Simulation summary

cerium hafnium oxide (CeHf7O16) (P1, no. 1), temperature: 300 by r²SCAN -> lattice thermal conductivity in its best direction at 300 K by the Boltzmann equation in r2SCAN 6.31 W/(m K), mean lattice thermal conductivity with one isotope of each element at 300 K by the Boltzmann equation in r2SCAN 5.78 W/(m K), share of the heat-carrying phonons' scattering that is by four-phonon collisions at 300 K by the Boltzmann equation in r2SCAN 5.9 %, free path beyond which half of the heat is carried at 300 K by the Boltzmann equation in r2SCAN 32.3 nm, lattice thermal conductivity along a at 300 K by the Boltzmann equation in r2SCAN 5.72 W/(m K), lattice thermal conductivity along b at 300 K by the Boltzmann equation in r2SCAN 5.98 W/(m K)
Ti8Sn (Cmcm) by r²SCAN+rVV10 -> net magnetic moment 0.00 μB/atom
BaGaAsO (P63mc, no. 186) by r²SCAN -> mean on site force constant (Ba) 101 N/m, mean on site force constant (Ga) 175 N/m, mean on site force constant (As) 118 N/m, mean on site force constant (O) 147 N/m
Pb2CGe (P3m1, no. 156) by GGA-PBEsol -> calculated band gap 0.00 eV